First-principles data

PbB2O3F2 [P31m] was studied in DFT (r2SCAN), where its electric field gradient Vzz at Pb equals -21.5 ×10²¹ V/m², its ηQ(Pb) equals 0.00, its electric field gradient Vzz at B equals 0.78 ×10²¹ V/m², its ηQ(B) equals 0.00, its magnitude of the B quadrupole coupling constant equals 0.767 MHz and its position of the highest-frequency peak in the boron NQR spectrum equals 0.383 MHz.

Ca2RbIO6 [Pnnm, orthorhombic] was studied in DFT (r2SCAN), where its electric field gradient Vzz at Rb equals -12.1 ×10²¹ V/m², its ηQ(Rb) equals 0.32, its magnitude of the Rb quadrupole coupling constant equals 39.1 MHz, its position of the highest-frequency peak in the rubidium NQR spectrum equals 19.9 MHz, its electric field gradient Vzz at Ca equals -2.41 ×10²¹ V/m² and its ηQ(Ca) equals 0.23.

Within r²SCAN+rVV10, the cesium copper phosphide Cs5CuP2 [P6_3/mmc, hexagonal] is found to have an electric field gradient Vzz at Cu of -10.4 ×10²¹ V/m², a ηQ(Cu) of 0.00, a magnitude of the Cu quadrupole coupling constant of 55.4 MHz, a position of the highest-frequency peak in the copper NQR spectrum of 27.7 MHz, an electric field gradient Vzz at P of -0.28 ×10²¹ V/m² and a ηQ(P) of 0.00.

Within r²SCAN+rVV10, the cesium sodium scandium phosphide Cs2NaScP2 [Ibam, orthorhombic] is found to have an electric field gradient Vzz at P of 2.90 ×10²¹ V/m² and a ηQ(P) of 0.18.